Q: What does MACE-MPA-0 (machine-learned potential) give for Zr₄CAs₄ (I4/mmm)?
A: The volume of the unit cell (18 atoms) is 475.2 Å³.

Task: estimate the MACE-MPA-0 (machine-learned potential) result for La6NbO12 (R-3).
Answer: conventional cell volume (hexagonal axes) 928.7 Å³ and number of formula units Z 3

Q: What does MACE-MPA-0 (machine-learned potential) give for Lu3PtAu2 (P4/mmm)?
A: The conventional cell volume (6 atoms) is 127.9 Å³.

Q: What does DFT-r2SCAN give for Mn₂Pd₃ (Cmcm)?
A: The unit cell volume is 296.0 Å³ and the number of formula units Z is 4.

Task: estimate the DFT-PBEsol result for cherepanovite (RhAs).
Answer: unit-cell volume (8 atoms) 122.4 Å³ and volume per atom 15.30 Å³

Task: estimate the DFT-PBEsol result for MnFe3Co2Ni4 (Pmm2) (remark: doubtful).
Answer: cell volume V 105.7 Å³ and number of atoms in the cell 10

Task: estimate the DFT-r2SCAN result for TiTa₃C₂ (Pm).
Answer: unit cell volume (6 atoms) 81.60 Å³

Q: What does r²SCAN+D3(BJ) give for HgMg₃S₂Se₂ (Cmm2)?
A: The cell volume V (16 atoms) is 395.6 Å³.

Q: What does DFT-HSE06 give for Ta₃NbW₂Co₂ (Pmm2) (remark: doubtful: a missing or small moment may come from starting with too little spin, or none)?
A: The volume of the conventional unit cell (8 atoms) is 123.8 Å³.

Task: estimate the DFT-PBEsol result for Co₂AlSi₂ (P-3m1).
Answer: volume of the conventional unit cell (Z = 1) 60.21 Å³ and volume per atom 12.04 Å³

Q: What does DFT-r2SCAN give for Cd4Hg2SeSTe4 (C2)?
A: The unit-cell volume is 781.6 Å³ and the number of atoms in the cell is 24.

Q: What does DFT-r2SCAN give for TiGeO₄ (P2₁/c)?
A: The cell volume V (Z = 2) is 118.7 Å³.